Calculated properties

* sulvanite-type Cu3TaSe4 (space group P-43m): r2SCAN+rVV10 theoretical density 6.45 g/cm³, energy relative to competing phases -68 meV per atom, cohesive energy per atom 4.51 eV/atom
* AlIrSr2 (space group Amm2): DFT (r2SCAN) theoretical density 5.59 g/cm³, energy relative to competing phases 146 meV per atom, cohesive energy per atom 3.95 eV/atom, D(E_F) 0.46 per eV per atom
* AgP2Se6Tl (space group P-31c): DFT (r2SCAN) theoretical density 5.38 g/cm³, energy relative to competing phases 12 meV per atom, cohesive energy per atom 2.88 eV/atom
* RbOH·2H2O (space group I4mm): DFT (PBEsol) theoretical density 2.67 g/cm³